Calculated properties

Calculations on Zr2MoC2 (P4/mbm) with PET-OMAD-S (machine-learned potential) yield a Voigt–Reuss–Hill shear modulus of 138.5 GPa, a polycrystalline Young's modulus (Hill) of 344.7 GPa, a stiffness matrix element C11 of 424.6 GPa, a stiffness matrix element C12 of 125.7 GPa, a stiffness matrix element C13 of 131.1 GPa and a stiffness matrix element C33 of 394.6 GPa.
Calculations on Ba3 Bi2 (R-3) with GGA-PBEsol yield a Voigt–Reuss–Hill shear modulus of 13.87 GPa, a polycrystalline Young's modulus (Hill) of 35.22 GPa, a stiffness matrix element C11 of 48.19 GPa, a stiffness matrix element C12 of 21.88 GPa, a stiffness matrix element C13 of 12.70 GPa and a stiffness matrix element C33 of 40.69 GPa.
Calculations on As1 Ge2 P1 (Aem2) (2/2 superlattice) with PET-OMat-S (machine-learned potential) yield a Voigt–Reuss–Hill shear modulus of 31.64 GPa, a polycrystalline Young's modulus (Hill) of 81.59 GPa, a Poisson's ratio (Hill) of 0.289, a longitudinal wave velocity of the polycrystalline aggregate of 4.487 km/s, a transverse sound velocity vt of the polycrystalline aggregate of 2.443 km/s and an elastic-constant Debye temperature TD of 300.6 K.
Calculations on PdNi2BiIn6 (Pm) with SevenNet-0 (machine-learned potential) yield a Voigt–Reuss–Hill shear modulus of 10.03 GPa, a polycrystalline Young's modulus (Hill) of 28.26 GPa, a Poisson's ratio (Hill) of 0.409, a longitudinal wave velocity of the polycrystalline aggregate of 2.781 km/s, a transverse sound velocity vt of the polycrystalline aggregate of 1.091 km/s and an elastic-constant Debye temperature TD of 131.2 K.
With PET-OMAD-S (machine-learned potential), we obtain for Au1 Pd2 Zn3 (P4/mmm) a Voigt–Reuss–Hill shear modulus of 41.47 GPa, a polycrystalline Young's modulus (Hill) of 113.6 GPa, a stiffness matrix element C11 of 190.5 GPa, a stiffness matrix element C12 of 116.6 GPa, a stiffness matrix element C13 of 134.6 GPa and a stiffness matrix element C33 of 159.5 GPa.
With SevenNet-0 (machine-learned potential), we obtain for η-Ti3N2 a Voigt–Reuss–Hill shear modulus of 68.70 GPa, a polycrystalline Young's modulus (Hill) of 181.0 GPa, a stiffness matrix element C11 of 330.8 GPa, a stiffness matrix element C12 of 135.7 GPa, a stiffness matrix element C13 of 71.11 GPa and a stiffness matrix element C33 of 284.9 GPa.
With PET-OMat-S (machine-learned potential), we obtain for BaZnSi (P-6m2) a Voigt–Reuss–Hill shear modulus of 28.06 GPa, a polycrystalline Young's modulus (Hill) of 68.91 GPa, a stiffness matrix element C11 of 89.20 GPa, a stiffness matrix element C12 of 24.34 GPa, a stiffness matrix element C13 of 20.68 GPa and a stiffness matrix element C33 of 72.38 GPa.
Calculations on Al4 Pd5 Zn1 (P4/mmm) with PET-OMat-S (machine-learned potential) yield a Voigt–Reuss–Hill shear modulus of 44.01 GPa, a polycrystalline Young's modulus (Hill) of 119.9 GPa, a stiffness matrix element C11 of 173.7 GPa, a stiffness matrix element C12 of 133.3 GPa, a stiffness matrix element C13 of 131.6 GPa and a stiffness matrix element C33 of 166.5 GPa.
Calculations on Ba4PdPt3Te4 (C2) with r²SCAN yield a Voigt–Reuss–Hill shear modulus of 25.04 GPa, a polycrystalline Young's modulus (Hill) of 66.30 GPa, a highest phonon frequency at q = 0 for the cell used in the calculation of 162.3 1/cm, a mixing enthalpy with respect to I41md BaPdTe and I41md BaPtTe of 1.008 meV atom⁻¹, a Poisson's ratio (Hill) of 0.324 and a longitudinal wave velocity of the polycrystalline aggregate of 3.408 km/s.
Calculations on Al1 In4 P4 Sb1 (P1) with PET-MAD-S 1.6 (machine-learned potential) yield a Voigt–Reuss–Hill shear modulus of 30.79 GPa, a polycrystalline Young's modulus (Hill) of 79.23 GPa, a highest phonon frequency at q = 0 for the cell used in the calculation of 403.6 1/cm, a mixing enthalpy with respect to I-4 In5P4Sb and I-4 Al5P4Sb of 3.909 meV atom⁻¹, a Poisson's ratio (Hill) of 0.287 and an empirical Vickers hardness estimate of 4.649 GPa.
Calculations on Al2 In1 Li3 Y6 (Immm) with PET-OMat-S (machine-learned potential) yield a Voigt–Reuss–Hill shear modulus of 29.74 GPa, a polycrystalline Young's modulus (Hill) of 73.64 GPa, a Poisson's ratio (Hill) of 0.238, a longitudinal wave velocity of the polycrystalline aggregate of 4.635 km/s, a transverse sound velocity vt of the polycrystalline aggregate of 2.718 km/s and an elastic-constant Debye temperature TD of 307.4 K.
Calculations on MgCd2Zn3Se6 (Pmm2) with PET-OMAD-S+D3(BJ) (machine-learned potential) yield a Voigt–Reuss–Hill shear modulus of 18.70 GPa, a polycrystalline Young's modulus (Hill) of 50.84 GPa, a Poisson's ratio (Hill) of 0.359, a longitudinal wave velocity of the polycrystalline aggregate of 4.010 km/s, a transverse sound velocity vt of the polycrystalline aggregate of 1.880 km/s and an elastic-constant Debye temperature TD of 218.3 K.